Computed values

formula & symmetry & theory & electron DOS effective mass [m₀] & electron effective density of states (Nc) at 300 K [cm⁻³] & energy difference from the first conduction band to the next with the same spin [eV] & hole effective mass m_p* [m₀] & hole density-of-states effective mass [m₀] & effective DOS N_v (T = 300 K) [cm⁻³] \\
\hline
C4H12Cl4FeP & P63mc & r2SCAN+rVV10 & 14 & 1.3e+21 & 0.00 & 5.4 & 6.9 & 4.6e+20 \\